First-principles data

MgCdS2 in Cm by DFT (r2SCAN) -> E_above_hull 17 meV per atom, cohesive energy per atom 3.40 eV atom⁻¹, density 3.48 g cm⁻³
TlRbGeSeS2 in #12 by r2SCAN+rVV10 -> E_above_hull 0.0 meV per atom, cohesive energy per atom 3.48 eV atom⁻¹, density 4.79 g cm⁻³, formation energy per atom including spin-orbit coupling -0.775 eV atom⁻¹